Calculations on La5Si3P [P63/mcm] with DFT (r2SCAN) yield an energy above hull (E_hull) of 98 meV per atom, a crystal binding energy relative to isolated atoms of 5.02 eV/atom, a density of states at the Fermi level of 0.06 per eV per atom, a bare electronic specific heat coefficient γ of 1.26 mJ/(mol K²) and a density of 5.16 g/cm3.
Calculations on LaYFe₂Si₄ [No. 6] with DFT (r2SCAN) yield an energy above hull (E_hull) of 37 meV per atom, a crystal binding energy relative to isolated atoms of 5.10 eV/atom, a density of states at the Fermi level of 0.39 per eV per atom, a bare electronic specific heat coefficient γ of 7.36 mJ/(mol K²) and a density of 5.39 g/cm3.
Calculations on Yb₂O₂S [No. 164] with DFT (r2SCAN) yield a C_V at 50 K of 22.5 J/(mol K), a C_V at 100 K of 53.5 J/(mol K), a C_V at 200 K of 91.0 J/(mol K), a C_V at 298 K of 106.5 J/(mol K), a C_V at 600 K of 119.5 J/(mol K) and a C_V at 1000 K of 123.0 J/(mol K).
With DFT (r2SCAN), we obtain for Ir2PtGe4 [C2/m] an energy above hull (E_hull) of 56 meV per atom, a crystal binding energy relative to isolated atoms of 5.38 eV/atom, a density of states at the Fermi level of 0.26 per eV per atom, a bare electronic specific heat coefficient γ of 4.27 mJ/(mol K²), a density of 11.54 g/cm3 and a ΔE_f with SOC of -0.302 eV/atom.
With DFT (r2SCAN), we obtain for Sc2IrGa [P4/mmm] an energy above hull (E_hull) of 22 meV per atom, a crystal binding energy relative to isolated atoms of 5.39 eV/atom, a density of states at the Fermi level of 0.40 per eV per atom, a bare electronic specific heat coefficient γ of 3.80 mJ/(mol K²), a density of 8.37 g/cm3 and a ΔE_f with SOC of -0.873 eV/atom.
With r2SCAN+DMFT at 600 K with a fixed double counting, we obtain for TiNb₂C₃ [No. 164] (double counting: fixed, bands: r2scan, kelvin: 600) a minimum of the magnetic-ion character at the VBM and at the CBM (DMFT, 0 if gapless or if the gap is set by a wide band) of 0.00 % and an electronic heat capacity coefficient by DMFT of 4.62 mJ/(mol K²).
With PBEsol+DMFT, we obtain for ThCr2Si2-type BaRh2As2 [I4/mmm] a Sommerfeld coefficient γ of 8.775 mJ/(mol K²).
Calculations on TiSb3P [Pm] with PBEsol+DMFT yield a Sommerfeld coefficient γ of 8.830 mJ/(mol K²).